DFT results

r2SCAN+rVV10 predicts that AgSr2Ge [Amm2, #38] has a density of 4.90 g/cm³, an energy above competing phases of 94 meV/atom, a cohesive energy of 3.22 eV/atom and a states at Fermi level of 0.59 per eV per atom.
DFT-PBEsol gives CsMgAgS2 [Cmme] a median energy of the optical transitions of 5.673 eV.
r2SCAN+U gives W3NpRb2O12 [R-3m, #166] a field gradient Vzz (Rb) of -0.63 ×10²¹ V/m², a field gradient's asymmetry (Rb) of 0.20, a quadrupole coupling size (Rb) of 2.03 MHz, a highest NQR line (Rb) of 1.02 MHz, a field gradient Vzz (W) of -24.4 ×10²¹ V/m² and a field gradient's asymmetry (W) of 0.32.
DFT (r2SCAN) gives pyrite-type manganese diselenide an energy above hull of 47 meV/atom, a cohesive energy of 3.39 eV/atom and a density of 5.38 g/cm³.
r2SCAN+U gives MnLa3O6 [Cmc21, #36] an energy above hull of 84 meV/atom and a density of 5.91 g/cm³.
DFT-PBEsol gives NiRhCaSi2 [I-4m2, #119] a lowest optical phonon at the zone centre (negative if imaginary) of 175.5 cm⁻¹.
DFT (r2SCAN) gives sodium metatantalate [R3c, #161] a largest coupling of a longitudinal thickness vibration of 10.8 %, a largest longitudinal piezoelectric strain coefficient of 25.5 pC/N, a largest longitudinal piezoelectric stress coefficient of 5.12 C/m², a largest transverse coefficient e31,f of a clamped film of 3.48 C/m², a largest longitudinal piezoelectric voltage coefficient of 26.2 mV m/N and a largest harvesting figure e31,f²/ε of 14.3 GPa.
HSE06 + SOC gives holes in the valence band of lead zirconium oxide [Pnma, #62] a Seebeck coefficient at 300 K (doping 1e+18 per cm³) of 563 μV/K, a Seebeck coefficient at 300 K (doping 1e+19 per cm³) of 367 μV/K, a Seebeck coefficient at 300 K (doping 1e+20 per cm³) of 184 μV/K and a Seebeck coefficient at 300 K (doping 1e+21 per cm³) of 60 μV/K.